## ordered Ga0.25Al0.75N (Cm)
SCAN results
unit cell volume: 169.8 Å³
number of atoms in the cell: 16
volume per atom: 10.61 Å³

## GeTa5 (P-3c1)
r2SCAN results
unit-cell volume: 418.1 Å³
number of atoms in the cell: 24

## MgC2 (C2/m)
PBEsol results
unit cell volume (Z = 4): 142.4 Å³

## Al3P2As (P-3m1)
GFN1-xTB (tight binding) results
volume of the unit cell: 101.9 Å³
number of formula units Z: 1